r2SCAN gives AgAu2Sn3 in Pnma, #62 a number of electrons in occupied 4d states per Ag atom of 9.8, a DOS-weighted average of E − EF over occupied Ag 4d states of -5.26 eV, a number of electrons in occupied 5d states per Au atom of 9.6, a DOS-weighted average of E − EF over occupied Au 5d states of -5.04 eV, a number of electrons in occupied 5s states per Sn atom of 1.7 and a DOS-weighted average of E − EF over occupied Sn 5s states of -6.98 eV.